DFT results

| Formula | Symmetry | System | Method | Result |
|---|---|---|---|---|
| La2MgGeO6 | P2_1/c | temperature: 300 | r2SCAN | highest principal lattice thermal conductivity (LTC) at 300 K from an r2SCAN phonon BTE calculation 3.96 W/(m K); average LTC at 300 K excluding isotope scattering, from r2SCAN Boltzmann transport calculations 3.57 W/(m K); 4-phonon to total scattering rate ratio for heat-carrying modes (phonon BTE, r2SCAN, 300 K) 9.0 %; r2SCAN BTE mean free path Λ_50 at 50% thermal conductivity accumulation at 300 K 15.8 nm; κ_lat along the a axis at 300 K from the phonon Boltzmann equation in r2SCAN 3.84 W/(m K); b-axis lattice thermal conductivity at 300 K from the Boltzmann transport equation with r2SCAN 3.96 W/(m K) |
| Ho3ScO6 | R-3 | - | r2SCAN | highest principal lattice thermal conductivity (LTC) at 300 K from an r2SCAN phonon BTE calculation 12.96 W/(m K) |
| CoBO3 | R-3c | temperature: 300 | r2SCAN | highest principal lattice thermal conductivity (LTC) at 300 K from an r2SCAN phonon BTE calculation 70.51 W/(m K); average LTC at 300 K excluding isotope scattering, from r2SCAN Boltzmann transport calculations 69.10 W/(m K); 4-phonon to total scattering rate ratio for heat-carrying modes (phonon BTE, r2SCAN, 300 K) 2.0 %; r2SCAN BTE mean free path Λ_50 at 50% thermal conductivity accumulation at 300 K 127.9 nm; κ_lat along the a axis at 300 K from the phonon Boltzmann equation in r2SCAN 70.51 W/(m K); b-axis lattice thermal conductivity at 300 K from the Boltzmann transport equation with r2SCAN 70.51 W/(m K) |
| monoclinic ScOF | P2_1/c | temperature: 300 | r2SCAN | highest principal lattice thermal conductivity (LTC) at 300 K from an r2SCAN phonon BTE calculation 9.39 W/(m K); average LTC at 300 K excluding isotope scattering, from r2SCAN Boltzmann transport calculations 8.03 W/(m K); 4-phonon to total scattering rate ratio for heat-carrying modes (phonon BTE, r2SCAN, 300 K) 7.4 %; r2SCAN BTE mean free path Λ_50 at 50% thermal conductivity accumulation at 300 K 10.1 nm; κ_lat along the a axis at 300 K from the phonon Boltzmann equation in r2SCAN 6.48 W/(m K); b-axis lattice thermal conductivity at 300 K from the Boltzmann transport equation with r2SCAN 8.23 W/(m K) |